Calculated properties

| crystal | space group | case | functional | remark | net spin magnetization integrated over the cell [μ_B] | maximum spin magnetic moment on a single atom [μ_B] |
|---|---|---|---|---|---|---|
| CsKAs2P | No. 69 | Ge(As), 1 out of 12 | DFT-PBEsol | doubtful: the moment doesn't fit the electron count, so bands are partly filled on this k-mesh | 0.691 | 0.091 |